We ran r²SCAN+rVV10 on P-3m1 CaI2(0001) on I4/mmm Ca4As2O(101) and found that its work of separation is 0.410 J/m², its shortest distance across is 2.87 Å and its interface dipole is 0.817 eV. When R-3m Y2C(0001) on P63/mcm Ti5Si3(0001) is calculated with r²SCAN+rVV10, the work of separation is 2.54 J/m², the shortest distance across is 2.91 Å and the contact potential is -0.543 eV. We ran r²SCAN+rVV10 on TmIn3 (110) on CaHBr (001) (remark: this method failed a lab check: work of separation) and found that its work of separation is 0.383 J/m². We ran r²SCAN+rVV10 on P312 SrGeTeO6(0001) on R-3 CaPtF6(01-12) and found that its work of separation is 0.310 J/m², its shortest distance across is 2.64 Å and its interface dipole is -0.811 eV. When R-3 La4Ti3O12(10-14) on I41/amd TiO2(112) is calculated with r²SCAN+rVV10, the work of separation is 1.51 J/m², the shortest distance across is 1.87 Å and the interface dipole is -1.80 eV. We ran r²SCAN+rVV10 on Zr3GeO8 (001) on monoclinic BiVO4 (010) and found that its work of separation is 2.11 J/m², its shortest distance across is 2.21 Å and its interface dipole is -0.154 eV. When R-3m CuInO2(01-12) on 4H SiC(10-10) is calculated with r²SCAN+rVV10, the work of separation is 2.53 J/m², the shortest distance across is 1.64 Å and the interface dipole is -1.29 eV. When Ti2AlC (0001) on SiGe (110) is calculated with r²SCAN+rVV10 (remark: this method failed a lab check: work of separation), the work of separation is 3.95 J/m².